Simulation summary

Compound	Symmetry	System	Theory	Result	experiment
U(PO4)Cl	Cmcm	-	HSE06	optical dielectric constant 3.53; refraction index 1.88; n_max − n_min 0.203; sub-bandgap reflectance 0.093; optical polarizability 11.9 Å³ per formula unit	-
Ta2FePtSn2	I-42d	-	HSE06	optical dielectric constant 18.0; refraction index 4.24; n_max − n_min 0.026; sub-bandgap reflectance 0.382; optical polarizability 22.9 Å³ per formula unit	-
perovskite LaErO3	-	-	HSE06	optical dielectric constant 4.02; refraction index 2.01; n_max − n_min 0.052; sub-bandgap reflectance 0.112; optical polarizability 8.93 Å³ per formula unit	-
Bi2MgS4	C2/m	-	HSE06	optical dielectric constant 7.95; refraction index 2.82; n_max − n_min 0.349; sub-bandgap reflectance 0.227; optical polarizability 28.5 Å³ per formula unit	-
CaMg3(CO3)4	R-3	-	r2SCAN	optical dielectric constant 2.66; lowest zone-center optical phonon frequency 117 1/cm; maximum zone-center phonon frequency with LO-TO splitting 1595 1/cm; mean wavenumber of the polar vibrational modes 227 1/cm	-
CsMgBr3	P63/mmc	-	HSE06	optical dielectric constant 3.00; refraction index 1.73; n_max − n_min 0.013; sub-bandgap reflectance 0.072; optical polarizability 15.2 Å³ per formula unit	-
KPuO2(CO3)	P63/mmc	-	HSE06	optical dielectric constant 2.80; refraction index 1.67; n_max − n_min 0.035; sub-bandgap reflectance 0.063; optical polarizability 9.99 Å³ per formula unit	-
ordered Mg0.5Hg0.5Te	R3m	-	HSEsol	optical dielectric constant 7.77; lowest zone-center optical phonon frequency 29 1/cm; maximum zone-center phonon frequency with LO-TO splitting 274 1/cm	-
Ru2As3P	Pm	-	r2SCAN	optical dielectric constant 19.3; phonon contribution to the static permittivity 11.8; refraction index 4.39; n_max − n_min 0.657; sub-bandgap reflectance 0.396; optical polarizability 20.0 Å³ per formula unit	-
CoRhF6	P-1	-	HSE06	optical dielectric constant 3.76; refraction index 1.94; n_max − n_min 0.421; sub-bandgap reflectance 0.102; optical polarizability 11.1 Å³ per formula unit	-
rock-salt rubidium chloride	-	-	PBEsol	optical dielectric constant 2.39	electronic permittivity 2.231 (at 589 nm, at sodium D line, not extrapolated to infinite wavelength)
LiSrNiF6	P-31c	-	r2SCAN+U and PBEsol+U	optical dielectric constant 2.53; phonon contribution to the static permittivity 5.33; refraction index 1.59; n_max − n_min 0.014; sub-bandgap reflectance 0.052; optical polarizability 9.60 Å³ per formula unit	-
zircon-type yttrium orthoarsenate	I41/amd	-	HSE06	optical dielectric constant 3.20; refraction index 1.79; n_max − n_min 0.110; sub-bandgap reflectance 0.080; optical polarizability 7.94 Å³ per formula unit	-
RbSm(CO3)2	C2/c	-	r2SCAN	optical dielectric constant 2.71; phonon contribution to the static permittivity 4.87; refraction index 1.65; n_max − n_min 0.111; sub-bandgap reflectance 0.060; optical polarizability 12.2 Å³ per formula unit	-
AuRu(PO4)2	P-1	-	r2SCAN and HSE06	optical dielectric constant 4.43; phonon contribution to the static permittivity 4.59; refraction index 2.10; n_max − n_min 0.304; sub-bandgap reflectance 0.126; optical polarizability 19.5 Å³ per formula unit	-
AgGeTaO5	C2/c	-	HSE06	optical dielectric constant 3.97; refraction index 1.99; n_max − n_min 0.076; sub-bandgap reflectance 0.110; optical polarizability 12.5 Å³ per formula unit	-
LaInTeO6	P312	-	HSE06	optical dielectric constant 3.52; refraction index 1.88; n_max − n_min 0.075; sub-bandgap reflectance 0.093; optical polarizability 14.1 Å³ per formula unit	-
Ba8In8O19	Cm	-	r2SCAN	optical dielectric constant 4.39; phonon contribution to the static permittivity 11.3; refraction index 2.10; n_max − n_min 0.063; sub-bandgap reflectance 0.125; optical polarizability 77.0 Å³ per formula unit	-
TiFeIrGa	F-43m	-	HSE06	optical dielectric constant 24.7; refraction index 4.97; n_max − n_min 0.000; sub-bandgap reflectance 0.442; optical polarizability 11.3 Å³ per formula unit	-
tetragonal yttrium oxide fluoride	-	-	HSE06	optical dielectric constant 3.03; refraction index 1.74; n_max − n_min 0.084; sub-bandgap reflectance 0.073; optical polarizability 3.96 Å³ per formula unit	refractive index 1.728 (tetragonal, at 589 nm, middle principal value)
wulfenite (lead molybdenum oxide)	-	using r2SCAN+D4 cell and atomic positions	r2SCAN	optical dielectric constant 4.89	-
CrSnMoO6	P42nm	-	r2SCAN+U and HSE06	optical dielectric constant 5.53; phonon contribution to the static permittivity 13.6; refraction index 2.35; n_max − n_min 0.145; sub-bandgap reflectance 0.162; optical polarizability 14.3 Å³ per formula unit	-
Nd3MnAlS7	P63	-	HSE06	optical dielectric constant 6.28; refraction index 2.51; n_max − n_min 0.015; sub-bandgap reflectance 0.185; optical polarizability 40.6 Å³ per formula unit	-
BaCaZnS3	Cmcm	-	HSE06	optical dielectric constant 4.65; refraction index 2.16; n_max − n_min 0.066; sub-bandgap reflectance 0.134; optical polarizability 19.4 Å³ per formula unit	-